Computed values

formula & space group & theory & remark & result \\
\hline
UMn$_2$ & Cmcm & PET-OMat-S (machine-learned potential) & doubtful: it relaxed to a cell whose proportions differ from the given one's by over 8% & unit cell volume 340.6 Å³; number of formula units Z 8; volume per atom 14.19 Å³ \\
rorisite (CaFCl) & P4/nmm & PBE & - & volume of the unit cell 106.2 Å³; number of atoms in the cell 6; volume per atom 17.70 Å³ \\
RuCoNiAl$_3$ & P4mm & HSE03 & - & unit-cell volume 72.72 Å³; number of atoms in the cell 6; volume per atom 12.12 Å³ \\
breithauptite (NiSb) & - & r²SCAN & - & volume of the conventional unit cell 68.49 Å³; number of atoms in the cell 4 \\
rutile TaO2 & P42/mnm & PBE & - & unit-cell volume 72.00 Å³; number of atoms in the cell 6; volume per atom 12.00 Å³ \\
Hf$_2$ZrAs$_2$ & P4/mbm & r²SCAN & - & unit cell volume 189.6 Å³; number of atoms in the cell 10; volume per atom 18.96 Å³ \\
Cu$_2$CdGeTe$_3$Se & Cm & r²SCAN & - & volume of the unit cell 434.6 Å³; number of atoms in the cell 16 \\
10H-SiC & P3m1 & Tersoff (force field) & - & volume of the unit cell (Z = 10) 207.1 Å³ \\